DFT results

When FePaV₂O₆ [P1] is calculated with r²SCAN+U, the heat of formation is -2.69 eV/atom.
When BaSr4Ti5O15 [P4/mmm] is calculated with r²SCAN, the heat of formation is -3.44 eV/atom.
We ran r²SCAN+rVV10 on scandium monotelluride [P4/nmm] and found that its heat of formation is -1.30 eV/atom.
When Mg₃CdB₈ [P6/mmm] is calculated with MACE-MPA-0 (machine-learned potential), the heat of formation is 0.03 eV/atom.